Crystal & Symmetry & Case & Method & Result \\
\hline
orthorhombic dichromium boride & - & Cr 2p XPS peak, reference: chromium, in space group 229 & r2SCAN & XPS binding energy referenced to EF 573.90 eV; binding energy shift ΔEB -0.36 eV; ΔBE (initial-state contribution) -0.25 eV; relaxation contribution to the binding energy shift -0.10 eV \\
MoRu3 & P-6m2 & Mo 3d core level, reference: molybdenum, in space group 229 & r2SCAN & XPS binding energy referenced to EF 227.25 eV; binding energy shift ΔEB -0.65 eV; ΔBE (initial-state contribution) -0.55 eV; relaxation contribution to the binding energy shift -0.11 eV \\
A15 Mo3Al & Pm-3n & Mo 3d5/2 core level & HSE06 & XPS binding energy referenced to EF 226.56 eV \\